Computed values

We ran PET-OMAD-S (machine-learned potential) on AlB2-type calcium disilicide (P6/mmm) and found that its cell volume V is 59.35 Å³ and its number of atoms in the cell is 3.